Ca4PdPt3 (P4/mmm) / r²SCAN / absorption of a small sphere in water (400 to 700 nm): 31 μm²/μm³ / absorption of a small sphere in water (700 to 1350 nm): 3.2 μm²/μm³
orthorhombic MoO3 (100)/cubic GaN (110) interface / r²SCAN+rVV10 with HSE06 band edges / valence offset (film less substrate): -2.32 eV / conduction offset (film less substrate): -2.12 eV